Compound	Space group	Case	observed	Method	Remark	Result
C4H12O3Si	P21/c	-	-	r²SCAN+rVV10	-	occupation n_1s per H atom 0.7; mean energy of the filled hydrogen 1s states measured from the valence band edge -5.27 eV; occupation n_3p per Si atom 1.9; mean energy of the filled silicon 3p states measured from the valence band edge -3.54 eV; occupation n_2p per C atom 3.2; mean energy of the filled carbon 2p states measured from the valence band edge -3.71 eV
(110)-oriented Pt4BaAs6 surface	C2/c, No. 15	terminated by half a layer of Pt, with Pt beneath	-	DFT-r2SCAN	-	work function φ 4.92 eV
CdO	-	(10-10) film, about 13 Å thick, with Te for the outermost O	-	DFT-PBEsol	-	density of states within about 0.2 eV of the Fermi energy 0.114 states/eV per atom
Cu2BiTe2	P6_3/mmc, No. 194	-	-	r²SCAN+rVV10	-	occupation n_5s per Te atom 1.9; centre of gravity of the occupied Te 5s states with respect to the Fermi energy -11.28 eV; occupation n_5p per Te atom 4.4; centre of gravity of the occupied Te 5p states with respect to the Fermi energy -2.88 eV
LiSO3F	C2/m, No. 12	biaxial ε∥ = -0.75%, (001) plane	-	rVV10	without LO-TO splitting	highest Γ-point phonon frequency 1264 cm-1
Au2Mn	C2/m	-	Au2Mn (tetragonal, I4/mmm): saturation moment per atom 1.16 μB (in a saturating field, field-induced ferromagnetic state, extrapolated to infinite field and 0 K, magnetization)	DFT-PBEsol	-	net magnetization 1.31 μB/atom
C12H19N5O2	P-1	-	-	r²SCAN+SOC	-	VB spin splitting 0.00 meV; k-linear spin-splitting coefficient of the valence band 0.00 eV Å; energy separation of the spin-split conduction bands 0.00 meV; conduction-band spin-splitting coefficient α 0.00 eV Å
C7H3N3O4	Pbcn, No. 60	-	-	r²SCAN+rVV10	-	effective mass of electrons 3.70 m₀
TlAlO2	Fd-3m	holes	-	r²SCAN+SOC	-	thermopower at room temperature for a doping level of 1e+18 cm⁻³ 766 μV/K; thermopower at room temperature for a doping level of 1e+19 cm⁻³ 567 μV/K; thermopower at room temperature for a doping level of 1e+20 cm⁻³ 369 μV/K; thermopower at room temperature for a doping level of 1e+21 cm⁻³ 172 μV/K
Ti(0001) [P6_3/mmc]/Ca2Sn(100) [Pnma]	-	-	-	r²SCAN+rVV10	this method failed a lab check: work of separation	work of separation (WoS) 1.59 J m-2
(100)-oriented BiMgBaF surface	P4/nmm, No. 129	11.6 Å slab	-	PBEsol+D3	doubtful: it includes the strain energy of another functional's geometry	surface energy γ 0.84 J m-2
Ag3Gd2CsTe5	Cmcm, No. 63	-	-	r²SCAN+rVV10	-	bulk-to-shear modulus ratio 1.95; P-wave velocity VP 3.05 km s⁻¹; shear-wave speed cs 1.68 km s⁻¹; Debye velocity 1.88 km s⁻¹; Debye temperature TD 177 K; amorphous limit of the lattice thermal conductivity 0.36 W/(m·K)